Simulation summary

| compound | symmetry | case | theory | remark | result |
|---|---|---|---|---|---|
| PdIn2 | I4/mcm | +1.6% biaxial strain in the (100) plane, other dimensions held | r2SCAN+rVV10+SOC | doubtful | density of states within about 0.2 eV of the Fermi level 0.365 states/eV per atom |
| AsOFCl2 | P21/c | at 2 GPa | r2SCAN+D3(BJ) | - | volume 19.6 Å³/atom |
| CuFeSe$_{2}$ | P-42m | - | r2SCAN and PBEsol+U | - | highest polar longitudinal frequency 265 cm-1 |
| TaNbPd | I4mm | - | DFT-r2SCAN | - | states at Fermi level with spin-orbit coupling 0.85 per eV per atom |